Computed values

formula & symmetry & theory & result \\
\hline
hexagonal AgCaP & P$\bar{6}$2m, No. 189 & GGA-PBEsol & cell volume 172.4 Å³; number of formula units Z 3; volume per atom 19.15 Å³ \\
tetragonal GaPtV$_{2}$ & P4/mmm, No. 123 & GGA-PBEsol & cell volume 54.67 Å³; number of atoms in the cell 4 \\
tetragonal MgOSc$_{2}$Y & P4/mmm, No. 123 & r²SCAN & cell volume (5 atoms) 97.60 Å³ \\
rhombohedral In$_{2}$MgPd$_{4}$Sm & R$\bar{3}$m, No. 166 & MACE-MPA-0 (machine-learned potential) & cell volume (hexagonal axes) 450.4 Å³; number of atoms in the cell 24 \\
monoclinic CaCd$_{2}$MgSe$_{4}$ & P2/m, No. 10 & r²SCAN & cell volume (8 atoms) 186.0 Å³; volume per atom 23.24 Å³ \\
orthorhombic GeHf$_{3}$O$_{8}$ & Cmmm, No. 65 & GGA-PBEsol & cell volume 245.4 Å³; number of formula units Z 2 \\
rhombohedral KNbO$_{3}$ & - & GGA-PBE & cell volume (hexagonal axes, 15 atoms) 201.1 Å³; volume per atom 13.40 Å³ \\
NaVMoO6 & P21/m & r2SCAN+rVV10 & cell volume 228.6 Å³; number of formula units Z 2 \\
orthorhombic Ni$_{2}$PSiY & Fmm2, No. 42 & BLYP & cell volume (20 atoms) 305.9 Å³ \\
rhombohedral O$_{8}$Pr$_{7}$Te$_{2}$ & R$\bar{3}$m, No. 166 & r2SCAN+D4 & cell volume (hexagonal axes, 51 atoms) 981.8 Å³ \\
TiO2 & P6222 & Buckingham (force field) & cell volume (9 atoms) 192.6 Å³; volume per atom 21.40 Å³ \\
ZrVN & P3m1 & r²SCAN & cell volume 39.88 Å³; number of atoms in the cell 3 \\